According to r²SCAN, tetragonal InAuCa2 (P4/mmm, #123) has an E_above_hull of 30 meV per atom, an atomization energy per atom of 3.19 eV atom⁻¹, a total DOS at the Fermi energy of 0.57 per eV per atom, a Sommerfeld parameter γ from the bare DOS at EF of 5.40 mJ/(mol K²), a crystal density of 6.29 g/cc and a heat of formation with spin-orbit effects included of -0.694 eV atom⁻¹.
At the PBEsol+DMFT level, hexagonal Ni5In (P-62m, #189) shows a Sommerfeld coefficient γ of 60.30 mJ/(mol K²).
At the r²SCAN level, tetragonal Hg2Ag2BaO4 (P4/nbm, #125) shows a heat capacity Cv at 50 K of 88.2 J/(mol K), a heat capacity Cv at 100 K of 131.4 J/(mol K), a heat capacity Cv at 200 K of 174.6 J/(mol K), a heat capacity Cv at 298 K of 196.2 J/(mol K), a heat capacity Cv at 600 K of 216.0 J/(mol K) and a heat capacity Cv at 1000 K of 221.4 J/(mol K).
At the r²SCAN level, cubic Cr2InS4 (Fd-3m, #227) shows an E_above_hull of 22 meV per atom, an atomization energy per atom of 3.95 eV atom⁻¹, a total DOS at the Fermi energy of 0.31 per eV per atom, a Sommerfeld parameter γ from the bare DOS at EF of 5.11 mJ/(mol K²) and a crystal density of 4.12 g/cc.
According to r²SCAN, Y3Zn2In2 (C2/m) has an E_above_hull of 54 meV per atom, an atomization energy per atom of 3.38 eV atom⁻¹, a total DOS at the Fermi energy of 0.61 per eV per atom, a Sommerfeld parameter γ from the bare DOS at EF of 10.08 mJ/(mol K²) and a crystal density of 6.01 g/cc.
According to r²SCAN, orthorhombic In8Ag2Cu3 (Cmmm, #65) has an E_above_hull of 73 meV per atom, an atomization energy per atom of 2.82 eV atom⁻¹, a total DOS at the Fermi energy of 0.32 per eV per atom, a Sommerfeld parameter γ from the bare DOS at EF of 9.8 mJ/(mol K²) and a crystal density of 8.02 g/cc.
According to r²SCAN, orthorhombic InPt2Mg6 (Immm, #71) has an E_above_hull of 61 meV per atom, an atomization energy per atom of 3.18 eV atom⁻¹, a total DOS at the Fermi energy of 0.40 per eV per atom, a Sommerfeld parameter γ from the bare DOS at EF of 8.37 mJ/(mol K²), a crystal density of 5.89 g/cc and a heat of formation with spin-orbit effects included of -0.494 eV atom⁻¹.
According to PBEsol+DMFT, tetragonal cobalt digermanide (CoGe2) (I4/mcm, #140) has a Sommerfeld coefficient γ of 3.993 mJ/(mol K²).
According to r²SCAN, monoclinic Cu3SrSb2 (C2/m, #12) has an E_above_hull of 37 meV per atom, an atomization energy per atom of 3.48 eV atom⁻¹, a total DOS at the Fermi energy of 0.24 per eV per atom, a Sommerfeld parameter γ from the bare DOS at EF of 3.42 mJ/(mol K²), a crystal density of 6.83 g/cc and a heat of formation with spin-orbit effects included of -0.381 eV atom⁻¹.
At the r²SCAN level, rock-salt LuSe (Fm-3m) shows an E_above_hull of 48 meV per atom, an atomization energy per atom of 5.19 eV atom⁻¹, a total DOS at the Fermi energy of 0.46 per eV per atom, a Sommerfeld parameter γ from the bare DOS at EF of 2.18 mJ/(mol K²) and a crystal density of 9.57 g/cc.
According to r2SCAN+rVV10, hexagonal ordered Sr0.5Ca0.5P (P-62m, #189) has a heat capacity Cv at 50 K of 11.0 J/(mol K), a heat capacity Cv at 100 K of 28.4 J/(mol K), a heat capacity Cv at 200 K of 42.0 J/(mol K), a heat capacity Cv at 298 K of 46.0 J/(mol K), a heat capacity Cv at 600 K of 48.8 J/(mol K) and a heat capacity Cv at 1000 K of 49.6 J/(mol K).
According to r²SCAN, orthorhombic Rh6Ni5Cr (Cmmm, #65) has an E_above_hull of 42 meV per atom, an atomization energy per atom of 4.96 eV atom⁻¹, a total DOS at the Fermi energy of 0.96 per eV per atom, a Sommerfeld parameter γ from the bare DOS at EF of 27.2 mJ/(mol K²) and a crystal density of 10.61 g/cc.
At the r²SCAN level, tetragonal Cu2YB2C (I4/mmm, #139) shows an E_above_hull of 51 meV per atom, an atomization energy per atom of 5.68 eV atom⁻¹, a total DOS at the Fermi energy of 0.21 per eV per atom, a Sommerfeld parameter γ from the bare DOS at EF of 2.94 mJ/(mol K²) and a crystal density of 6.05 g/cc.
At the r²SCAN level, FrRbAg2F5 (P4/mmm) shows an E_above_hull of 4 meV per atom, a total DOS at the Fermi energy of 0.22 per eV per atom, a Sommerfeld parameter γ from the bare DOS at EF of 4.59 mJ/(mol K²), a crystal density of 6.09 g/cc and a heat of formation with spin-orbit effects included of -2.039 eV atom⁻¹.
At the r²SCAN level, monoclinic Ti6ON5 (C2/m, #12) shows an E_above_hull of 3 meV per atom, an atomization energy per atom of 6.66 eV atom⁻¹, a total DOS at the Fermi energy of 0.49 per eV per atom, a Sommerfeld parameter γ from the bare DOS at EF of 13.9 mJ/(mol K²) and a crystal density of 5.41 g/cc.
According to r²SCAN, orthorhombic Rh3NiNb2 (Cmmm, #65) has an E_above_hull of 29 meV per atom, an atomization energy per atom of 6.08 eV atom⁻¹, a total DOS at the Fermi energy of 0.79 per eV per atom, a Sommerfeld parameter γ from the bare DOS at EF of 11.16 mJ/(mol K²) and a crystal density of 10.6 g/cc.
According to r²SCAN, Ga5Sn (Immm) has an E_above_hull of 139 meV per atom, an atomization energy per atom of 2.77 eV atom⁻¹, a total DOS at the Fermi energy of 0.46 per eV per atom, a Sommerfeld parameter γ from the bare DOS at EF of 6.54 mJ/(mol K²), a crystal density of 6.44 g/cc and a heat of formation with spin-orbit effects included of 0.140 eV atom⁻¹.
At the r²SCAN level, orthorhombic Co5Ge (Cmmm, #65) shows a heat capacity Cv at 50 K of 27.0 J/(mol K), a heat capacity Cv at 100 K of 82.8 J/(mol K), a heat capacity Cv at 200 K of 126.6 J/(mol K), a heat capacity Cv at 298 K of 138.6 J/(mol K), a heat capacity Cv at 600 K of 147.0 J/(mol K) and a heat capacity Cv at 1000 K of 148.8 J/(mol K).
According to r2SCAN+U, triclinic Y2CoS2O14Te2 (P-1, #2) has a heat capacity Cv at 50 K of 76 J/(mol K), a heat capacity Cv at 100 K of 176 J/(mol K), a heat capacity Cv at 200 K of 298 J/(mol K), a heat capacity Cv at 298 K of 370 J/(mol K), a heat capacity Cv at 600 K of 464 J/(mol K) and a heat capacity Cv at 1000 K of 500 J/(mol K).
According to r²SCAN, rhombohedral AuOF (R-3, #148) has a heat capacity Cv at 50 K of 17.7 J/(mol K), a heat capacity Cv at 100 K of 31.8 J/(mol K), a heat capacity Cv at 200 K of 48.3 J/(mol K), a heat capacity Cv at 298 K of 58.5 J/(mol K), a heat capacity Cv at 600 K of 69.6 J/(mol K) and a heat capacity Cv at 1000 K of 72.9 J/(mol K).
At the PBEsol+DMFT level, the (110) surface of RuZn4 (I4/m) (4.4 Å film) shows a Sommerfeld coefficient γ of 8.930 mJ/(mol K²).
At the r²SCAN level, Mg4PdAg2In (R-3m) shows an E_above_hull of 22 meV per atom, an atomization energy per atom of 2.70 eV atom⁻¹, a total DOS at the Fermi energy of 0.28 per eV per atom, a Sommerfeld parameter γ from the bare DOS at EF of 5.28 mJ/(mol K²) and a crystal density of 6.03 g/cc.
According to r²SCAN, rhombohedral Rh8La3Ca (R3m, #160) has an E_above_hull of 0.0 meV per atom, an atomization energy per atom of 5.45 eV atom⁻¹, a total DOS at the Fermi energy of 0.61 per eV per atom, a Sommerfeld parameter γ from the bare DOS at EF of 17.3 mJ/(mol K²) and a crystal density of 9.60 g/cc.
According to PBEsol+DMFT, orthorhombic NiYGeSi (Cmcm, #63) has a Sommerfeld coefficient γ of 3.652 mJ/(mol K²).